[r2SCAN with HSE06 band edges] CuPt-ordered InGaP2 (space group R3m), P on In's site (remark: further charges may be stable): transition level above valence band (+2/+1) = 0.61 eV, transition level below conduction band (+2/+1) = 0.87 eV, transition level above valence band (+1/0) = 0.98 eV, transition level below conduction band (+1/0) = 0.50 eV
[HSE06] monoclinic Sr6SeS5 (space group C2/m), neodymium replacing strontium, Wyckoff position 4i (0.25, 0, 0.75) (remark: further charges may be stable; 4f levels left out): transition level above valence band (+1/0) = 3.30 eV, transition level below conduction band (+1/0) = 0.05 eV
[HSE06] rhombohedral K3MnCrO8 (space group R3m), fluorine replacing oxygen, at (0, 0, 0.87), Wyckoff 3a (remark: further charges may be stable): transition level above valence band (+1/0) = 1.32 eV, transition level below conduction band (+1/0) = 0.73 eV
[DD-RSH-CAM] orthorhombic Zn3BeO4 (space group Pmn2_1), vacancy on the oxygen sublattice, Wyckoff site 4b, x = 0.22, y = 0.68, z = 0.6 (remark: further charges may be stable): transition level above valence band (+2/0) = 3.25 eV, transition level below conduction band (+2/0) = 1.83 eV